First-principles data

Q: What does r2SCAN+rVV10 and r2SCAN give for orthorhombic AgGaTeSe (I212121, #24) (remark: signs depend on the cell's orientation)?
A: The piezoelectric stress coefficient (e14) is 0.19 C/m², the piezoelectric stress coefficient (e25) is 0.30 C/m² and the piezoelectric stress coefficient (e36) is -0.01 C/m².

Task: estimate the r2SCAN result for catamarcaite (Cu6GeWS8) (remark: signs depend on the cell's orientation).
Answer: piezoelectric stress coefficient (e15) 0.00 C/m², piezoelectric stress coefficient (e31) -0.02 C/m² and piezoelectric stress coefficient (e33) 0.00 C/m²

Task: estimate the r2SCAN+U and HSE06 result for rhombohedral BiNi2InO6 (R3, #146) (remark: signs depend on the cell's orientation).
Answer: piezoelectric stress coefficient (e11) -0.14 C/m², piezoelectric stress coefficient (e14) -0.01 C/m², piezoelectric stress coefficient (e15) -0.21 C/m², piezoelectric stress coefficient (e22) -0.19 C/m², piezoelectric stress coefficient (e31) 0.24 C/m² and piezoelectric stress coefficient (e33) 0.99 C/m²

Q: What does r2SCAN+rVV10 and r2SCAN give for 2H-MoSeS (P63mc) (remark: signs depend on the cell's orientation)?
A: The piezoelectric stress coefficient (e15) is 0.05 C/m², the piezoelectric stress coefficient (e31) is 0.03 C/m² and the piezoelectric stress coefficient (e33) is 0.27 C/m².

Q: What does r2SCAN give for trigonal CdZnSeS (P3m1, #156) (remark: signs depend on the cell's orientation)?
A: The piezoelectric stress coefficient (e15) is -0.12 C/m², the piezoelectric stress coefficient (e22) is 0.28 C/m², the piezoelectric stress coefficient (e31) is -0.10 C/m² and the piezoelectric stress coefficient (e33) is 0.16 C/m².

Task: estimate the r2SCAN+rVV10 and r2SCAN result for Na(H3PO4)(HSO4) (P21) (remark: signs depend on the cell's orientation).
Answer: piezoelectric stress coefficient (e34) 0.13 C/m² and piezoelectric stress coefficient (e36) -0.12 C/m²

Q: What does r2SCAN and HSE06 give for orthorhombic SrCuF4 (Cmc21, #36) (remark: signs depend on the cell's orientation)?
A: The piezoelectric stress coefficient (e15) is -0.05 C/m², the piezoelectric stress coefficient (e24) is 0.47 C/m², the piezoelectric stress coefficient (e31) is 0.08 C/m², the piezoelectric stress coefficient (e32) is 0.07 C/m² and the piezoelectric stress coefficient (e33) is -0.20 C/m².

Q: What does r2SCAN give for tetragonal Ag2MgGeS4 (I-4, #82) (remark: signs depend on the cell's orientation)?
A: The piezoelectric stress coefficient (e14) is 0.37 C/m², the piezoelectric stress coefficient (e15) is -0.07 C/m², the piezoelectric stress coefficient (e31) is -0.05 C/m² and the piezoelectric stress coefficient (e36) is 0.18 C/m².

Task: estimate the r2SCAN+rVV10 and r2SCAN result for monoclinic Ag2CdSiTe3S (Cm, #8) (remark: signs depend on the cell's orientation).
Answer: piezoelectric stress coefficient (e11) 0.11 C/m², piezoelectric stress coefficient (e12) -0.03 C/m², piezoelectric stress coefficient (e13) 0.01 C/m², piezoelectric stress coefficient (e15) -0.18 C/m², piezoelectric stress coefficient (e24) 0.14 C/m² and piezoelectric stress coefficient (e26) 0.04 C/m²

Q: What does r2SCAN give for trigonal CaSiTeO6 (P312, #149) (remark: signs depend on the cell's orientation)?
A: The piezoelectric stress coefficient (e14) is -0.13 C/m² and the piezoelectric stress coefficient (e22) is -0.20 C/m².

Q: What does r2SCAN+U and HSE06 give for monoclinic SrLaMnSbO6 (Pc, #7) (remark: signs depend on the cell's orientation)?
A: The piezoelectric stress coefficient (e11) is -0.26 C/m², the piezoelectric stress coefficient (e12) is -0.04 C/m², the piezoelectric stress coefficient (e13) is -0.01 C/m², the piezoelectric stress coefficient (e15) is 0.05 C/m², the piezoelectric stress coefficient (e24) is -0.09 C/m² and the piezoelectric stress coefficient (e26) is -0.07 C/m².

Q: What does r2SCAN give for rhombohedral ZrNb(PO4)3 (R3c, #161) (remark: signs depend on the cell's orientation)?
A: The piezoelectric stress coefficient (e15) is 0.01 C/m², the piezoelectric stress coefficient (e22) is 0.06 C/m², the piezoelectric stress coefficient (e31) is 0.11 C/m² and the piezoelectric stress coefficient (e33) is 0.00 C/m².

Q: What does r2SCAN give for hexagonal Ga(IO3)3 (P63, #173) (remark: signs depend on the cell's orientation)?
A: The piezoelectric stress coefficient (e14) is -0.03 C/m², the piezoelectric stress coefficient (e15) is 0.92 C/m², the piezoelectric stress coefficient (e31) is 0.82 C/m² and the piezoelectric stress coefficient (e33) is 1.21 C/m².

Task: estimate the r2SCAN result for monoclinic SrHfSi2O7 (C2, #5) (remark: signs depend on the cell's orientation).
Answer: piezoelectric stress coefficient (e14) 0.43 C/m², piezoelectric stress coefficient (e16) 0.54 C/m², piezoelectric stress coefficient (e21) 0.01 C/m², piezoelectric stress coefficient (e22) -0.22 C/m², piezoelectric stress coefficient (e23) -0.29 C/m² and piezoelectric stress coefficient (e25) 0.03 C/m²

Q: What does r2SCAN give for monoclinic Cu2Al2TeS3 (C2, #5) (remark: signs depend on the cell's orientation)?
A: The piezoelectric stress coefficient (e14) is -0.01 C/m², the piezoelectric stress coefficient (e16) is 0.06 C/m², the piezoelectric stress coefficient (e21) is 0.09 C/m², the piezoelectric stress coefficient (e22) is -0.06 C/m², the piezoelectric stress coefficient (e23) is -0.09 C/m² and the piezoelectric stress coefficient (e25) is -0.03 C/m².

Task: estimate the r2SCAN+U result for trigonal SrNiTeO6 (P312, #149) (remark: signs depend on the cell's orientation).
Answer: piezoelectric stress coefficient (e14) -0.09 C/m² and piezoelectric stress coefficient (e22) -0.36 C/m²

Task: estimate the r2SCAN+rVV10 and r2SCAN result for triclinic BOS (P1, #1) (remark: signs depend on the cell's orientation).
Answer: piezoelectric stress coefficient (e21) -0.07 C/m², piezoelectric stress coefficient (e22) 0.12 C/m², piezoelectric stress coefficient (e23) -0.09 C/m², piezoelectric stress coefficient (e24) 0.10 C/m², piezoelectric stress coefficient (e25) 0.01 C/m² and piezoelectric stress coefficient (e26) 0.01 C/m²

Q: What does r2SCAN give for monoclinic SrMg3SnN4 (Cm, #8) (remark: signs depend on the cell's orientation)?
A: The piezoelectric stress coefficient (e31) is -0.28 C/m², the piezoelectric stress coefficient (e32) is -0.09 C/m², the piezoelectric stress coefficient (e33) is 0.00 C/m² and the piezoelectric stress coefficient (e35) is 0.15 C/m².

Task: estimate the r2SCAN+rVV10 and r2SCAN result for orthorhombic Ba5In4Te4S7 (Imm2, #44) (remark: signs depend on the cell's orientation).
Answer: piezoelectric stress coefficient (e15) -0.10 C/m², piezoelectric stress coefficient (e24) 0.19 C/m², piezoelectric stress coefficient (e31) -0.22 C/m², piezoelectric stress coefficient (e32) 0.02 C/m² and piezoelectric stress coefficient (e33) 0.17 C/m²